Simulation summary

formula & symmetry & method & result \\
\hline
orthorhombic BaSrZrTiO$_6$ & Pmmm, no. 47 & LDA & unit cell volume 130.0 Å³; number of formula units Z 1 \\
tetragonal Sr$_2$ZrPbO$_6$ & P4/mmm, no. 123 & AM05 & unit cell volume 146.3 Å³; number of atoms in the cell 10 \\
tetragonal SiSn & I-4m2, no. 119 & PET-OMat-S (machine-learned potential) & unit cell volume (4 atoms) 87.87 Å³ \\
D022 NbPd3 & I4/mmm & HSE06 & unit cell volume (8 atoms) 121.0 Å³; volume per atom 15.12 Å³ \\
orthorhombic Sr$_2$ZnAsP & Cmc2$_1$, no. 36 & r2SCAN+rVV10 & unit cell volume (Z = 4) 518.2 Å³; volume per atom 25.91 Å³ \\
NaLi2TaTe4 & P-42m & r2SCAN+rVV10 & unit cell volume (8 atoms) 318.8 Å³ \\
triclinic ZnSiO$_3$ & P-1, no. 2 & BEEF-vdW & unit cell volume (Z = 2) 130.0 Å³; volume per atom 13.00 Å³ \\
orthorhombic GaGe$_2$Si$_2$As & P2$_1$2$_1$2$_1$, no. 19 & r2SCANh & unit cell volume 537.1 Å³; number of atoms in the cell 24; volume per atom 22.38 Å³ \\
trigonal TiO$_2$ & P3$_2$21, no. 154 & r2SCAN & unit cell volume (9 atoms) 178.1 Å³ \\
Sc2SbSe & Pmmn & r2SCAN & unit cell volume (Z = 2) 187.0 Å³ \\
V2Sn & I4/mmm & mBEEF & unit cell volume 93.29 Å³; number of atoms in the cell 6; volume per atom 15.55 Å³ \\
tetragonal Bi$_3$(BF$_4$)$_2$F$_7$ & P-42m, no. 111 & r2SCAN & unit cell volume 341.2 Å³; number of atoms in the cell 20; volume per atom 17.06 Å³ \\
orthorhombic YSc$_2$GaN$_4$ & Pmmm, no. 47 & PET-OMAD-S (machine-learned potential) & unit cell volume (Z = 1) 92.48 Å³ \\
orthorhombic Hf$_3$NbO$_8$ & Pmm2, no. 25 & SevenNet-l3i5 (machine-learned potential) & unit cell volume 135.7 Å³; number of atoms in the cell 12 \\
ScAlPb4Nb2O12 & Amm2 & PBE & unit cell volume 535.3 Å³; number of formula units Z 2 \\
tetragonal ZrSe & P4/nmm, no. 129 & PET-OMAD-S (machine-learned potential) & unit cell volume (Z = 2) 78.79 Å³ \\
hexagonal K$_3$PtAuC$_4$ & P6$_3$mc, no. 186 & r2SCAN & unit cell volume 475.4 Å³; number of formula units Z 2 \\
Sb2H8IBr & P4mm & vdW-DF3-opt2 & unit cell volume (12 atoms) 190.2 Å³ \\
monoclinic CoZrRuO$_6$ & P2/m, no. 10 & r2SCAN+U & unit cell volume 193.9 Å³; number of formula units Z 2 \\
cubic MgTaZn$_2$ & Fm-3m, no. 225 & MACE-MPA-0 (machine-learned potential) & unit cell volume 254.6 Å³; number of formula units Z 4 \\
GdYO2F2 & C2/m & SevenNet-0 (machine-learned potential) & unit cell volume (24 atoms) 332.3 Å³ \\
NiAgCu2In2 & P3m1 & PET-OMat-S (machine-learned potential) & unit cell volume 94.67 Å³; number of atoms in the cell 6; volume per atom 15.78 Å³ \\
trigonal YAl$_2$Si$_2$ & P-3m1, no. 164 & SCAN & unit cell volume (5 atoms) 99.64 Å³; volume per atom 19.93 Å³ \\
orthorhombic ScTiFe$_2$Re$_2$ & Imm2, no. 44 & MACE-MPA-0 (machine-learned potential) & unit cell volume (12 atoms) 184.8 Å³ \\
monoclinic Al$_3$GaP$_4$ & Pm, no. 6 & PET-MAD-S 1.6 (machine-learned potential) & unit cell volume 164.1 Å³; number of formula units Z 1 \\
triclinic InSe & P-1, no. 2 & rVV10 & unit cell volume 111.6 Å³; number of atoms in the cell 4; volume per atom 27.90 Å³ \\
rhombohedral KBiTe$_2$ & R-3m, no. 166 & r2SCAN+rVV10 & unit cell volume (hexagonal axes) 436.3 Å³; number of atoms in the cell 12; volume per atom 36.36 Å³ \\
rhombohedral FeGeF$_6$ & R-3, no. 148 & r2SCAN & unit cell volume (hexagonal axes, 24 atoms) 291.6 Å³; volume per atom 12.15 Å³ \\
tetragonal LiMn$_2$Fe$_3$O$_8$ & P4$_3$2$_1$2, no. 96 & r2SCAN+U & unit cell volume 580.2 Å³; number of atoms in the cell 56; volume per atom 10.36 Å³ \\
hexagonal ZnSiN$_2$ & P-6m2, no. 187 & LDA & unit cell volume 43.99 Å³; number of formula units Z 1 \\
orthorhombic Sc$_3$AlC$_4$ & Immm, no. 71 & r2SCAN & unit cell volume (Z = 2) 185.0 Å³ \\
PbGeO4 & Pbcn & r2SCAN & unit cell volume 276.0 Å³; number of atoms in the cell 24; volume per atom 11.50 Å³ \\